glassy Te0.63Ge0.24Sb0.13; r2SCAN+rVV10 (remark: a learned potential made the glass; its conductivities tend to be high); k_min(300 K) in the Cahill-Pohl model: 0.25 W m⁻¹ K⁻¹; high-T Cahill-Watson-Pohl minimum thermal conductivity: 0.26 W m⁻¹ K⁻¹; longitudinal sound speed c_L: 2.31 km s⁻¹; transverse speed of sound: 1.23 km s⁻¹
glassy Zn0.54Ge0.3Mg0.09Ga0.07Ox; r2SCAN+rVV10 (remark: a learned potential made the glass); k_min(300 K) in the Cahill-Pohl model: 0.96 W m⁻¹ K⁻¹; high-T Cahill-Watson-Pohl minimum thermal conductivity: 1.1 W m⁻¹ K⁻¹; longitudinal sound speed c_L: 5.07 km s⁻¹; transverse speed of sound: 2.59 km s⁻¹
glassy B0.52C0.48 (density 2.981 g/cm³); r2SCAN+rVV10 (remark: a learned potential made the glass; the glass is under strong stress); k_min(300 K) in the Cahill-Pohl model: 1.9 W m⁻¹ K⁻¹; high-T Cahill-Watson-Pohl minimum thermal conductivity: 5.1 W m⁻¹ K⁻¹; longitudinal sound speed c_L: 14.4 km s⁻¹; transverse speed of sound: 8.47 km s⁻¹
glassy In0.56W0.17Al0.15Si0.12Ox; r2SCAN+rVV10 (remark: a learned potential made the glass); k_min(300 K) in the Cahill-Pohl model: 0.83 W m⁻¹ K⁻¹; high-T Cahill-Watson-Pohl minimum thermal conductivity: 0.91 W m⁻¹ K⁻¹; longitudinal sound speed c_L: 4.61 km s⁻¹; transverse speed of sound: 2.32 km s⁻¹
glassy Hf0.51Si0.24Y0.19La0.06Ox; r2SCAN+rVV10 (remark: a learned potential made the glass); k_min(300 K) in the Cahill-Pohl model: 0.91 W m⁻¹ K⁻¹; high-T Cahill-Watson-Pohl minimum thermal conductivity: 1.0 W m⁻¹ K⁻¹; longitudinal sound speed c_L: 4.86 km s⁻¹; transverse speed of sound: 2.56 km s⁻¹
glassy Hf0.72Sr0.28Ox; r2SCAN+rVV10 (remark: a learned potential made the glass); k_min(300 K) in the Cahill-Pohl model: 0.78 W m⁻¹ K⁻¹; high-T Cahill-Watson-Pohl minimum thermal conductivity: 0.85 W m⁻¹ K⁻¹; longitudinal sound speed c_L: 4.38 km s⁻¹; transverse speed of sound: 2.24 km s⁻¹
glassy Ta0.43Zr0.43Y0.14Ox; r2SCAN+rVV10 (remark: a learned potential made the glass); k_min(300 K) in the Cahill-Pohl model: 0.91 W m⁻¹ K⁻¹; high-T Cahill-Watson-Pohl minimum thermal conductivity: 1.0 W m⁻¹ K⁻¹; longitudinal sound speed c_L: 4.83 km s⁻¹; transverse speed of sound: 2.58 km s⁻¹
glassy hafnium aluminum oxynitride (Hf0.57Al0.43O1.276N0.339); r2SCAN+rVV10 (remark: a learned potential made the glass); k_min(300 K) in the Cahill-Pohl model: 1.1 W m⁻¹ K⁻¹; high-T Cahill-Watson-Pohl minimum thermal conductivity: 1.2 W m⁻¹ K⁻¹; longitudinal sound speed c_L: 5.47 km s⁻¹; transverse speed of sound: 2.90 km s⁻¹